DFT results

Q: What does r2SCAN with HSE06 band edges give for a Mg substitutional on Sc (MgSc) in bismuth scandium oxide BiScO$_4$ (Cmmm, #65) (remark: further charges may be stable)?
A: The E$_{ZPL}$ (electron capture, initial charge 0) is 1.26 eV, the structural relaxation energy after a defect of charge 0 captures an electron is 0.76 eV, the mean phonon energy ħω for electron capture at q = 0 is 49 meV, the lower bound on the Huang–Rhys factor S for electron capture in charge state 0 is 15.5 and the classical electron capture barrier for charge state 0 is 0.08 eV.